trigonal Ba4La2HfTi5H6O12 (P-3m1); r2SCAN meta-GGA; largest atomic moment 0.63 μB; magnetisation 0.00 T; size of the spin polarisation at Fermi level 0.00 %
HfTi2MnCo8 (R3m); r2SCAN meta-GGA; largest atomic moment 3.75 μB; magnetisation 1.01 T; size of the spin polarisation at Fermi level 39 %; lead of parallel spins over the best other order 36 meV per magnetic atom
orthorhombic strontium chromium oxide (SrCr2O4) (Pnma); HSE06 hybrid DFT; largest atomic moment 2.45 μB; magnetisation 0.00 T; lead of parallel spins over the best other order -10 meV per magnetic atom
tetragonal ZnCrTeO6 (P42nm); r2SCAN+U; largest atomic moment 1.78 μB; magnetisation 0.25 T; lead of parallel spins over the best other order 6 meV per magnetic atom